First-principles data

At the PET-MAD-S 1.6 (machine-learned potential) level, Sc2AlN3 [C2/m] shows a volume of the unit cell of 249.6 Å³ and a number of formula units Z of 4.
At the PET-MAD-S 1.6 (machine-learned potential) level, intermetallic CaLiGa₃ [I4̄m2] shows a unit cell volume (10 atoms) of 193.6 Å³.